Computed values

1. CsMnBr3 [P63/mmc]: HISS (remark: not the ground state) shear modulus (Hill average) 3.56 GPa, Young's modulus (Hill average) 9.75 GPa, elastic constant C11 22.45 GPa, elastic constant C12 7.57 GPa, elastic constant C13 3.85 GPa, elastic constant C33 39.00 GPa [observed: C33 39.3 GPa (single crystal, 298 K, ultrasonic phase comparison)]
2. WV3C4 [Pmm2]: MACE-MPA-0 (machine-learned potential) shear modulus (Hill average) 152.5 GPa, Young's modulus (Hill average) 399.9 GPa, Poisson's ratio (Hill average) 0.311, longitudinal speed of sound in a polycrystal 8.192 km/s, transverse speed of sound in a polycrystal 4.293 km/s, elastic Debye temperature 671.5 K
3. NaScS2 [P-3m1]: PET-OMat-S+D3(BJ) (machine-learned potential) shear modulus (Hill average) 35.16 GPa, Young's modulus (Hill average) 87.44 GPa, elastic constant C11 116.8 GPa, elastic constant C12 37.85 GPa, elastic constant C13 24.55 GPa, elastic constant C33 106.2 GPa
4. Mg2Pb2SnS5 [R3m]: PET-OMat-S (machine-learned potential) shear modulus (Hill average) 31.22 GPa, Young's modulus (Hill average) 79.68 GPa, elastic constant C11 90.68 GPa, elastic constant C12 37.70 GPa, elastic constant C13 43.68 GPa, elastic constant C33 105.2 GPa
5. CuPb2As3 [Cc]: MACE-MPA-0 (machine-learned potential) shear modulus (Hill average) 12.37 GPa, Young's modulus (Hill average) 34.30 GPa, highest zone-centre vibration of the computed cell 231.1 cm⁻¹, Poisson's ratio (Hill average) 0.386, longitudinal speed of sound in a polycrystal 3.106 km/s, transverse speed of sound in a polycrystal 1.339 km/s
6. Ta5Pt [Cmmm]: MACE-MPA-0 (machine-learned potential) shear modulus (Hill average) 61.34 GPa, Young's modulus (Hill average) 169.2 GPa, Poisson's ratio (Hill average) 0.380, longitudinal speed of sound in a polycrystal 4.280 km/s, transverse speed of sound in a polycrystal 1.885 km/s, elastic Debye temperature 243.4 K
7. Cs2KCoH6 [Fm-3m]: PBEsol shear modulus (Hill average) 13.65 GPa, Young's modulus (Hill average) 34.60 GPa, elastic constant C11 37.84 GPa, elastic constant C12 18.21 GPa, elastic constant C44 17.03 GPa
8. Ti2HfMo2 [R-3m]: MACE-MPA-0 (machine-learned potential) shear modulus (Hill average) 53.57 GPa, Young's modulus (Hill average) 143.6 GPa, elastic constant C11 211.3 GPa, elastic constant C12 109.2 GPa, elastic constant C13 119.2 GPa, elastic constant C33 233.5 GPa